r2SCAN+rVV10 gives P4mm BaTiO3(100) on P4/nmm LaCuOSe(102) a work of separation W_sep of 1.49 J m-2, a d_min (film–substrate) of 1.94 Å and a potential step due to the interface dipole of 0.57 eV.
r2SCAN+rVV10 gives the francium gallium iodide FrGa3I8 (C2/m) a Ga–I nearest-neighbor distance of 2.54 Å and a Fr–I nearest-neighbor distance of 3.89 Å.